DFT results

Task: estimate the r²SCAN+U result for Y₂VO₅ in P2₁2₁2₁.
Answer: magnetic moment 0.1 μB/atom

Task: estimate the r²SCAN+D4 result for UB₂C in Pmma.
Answer: formation energy per atom -0.5 eV atom⁻¹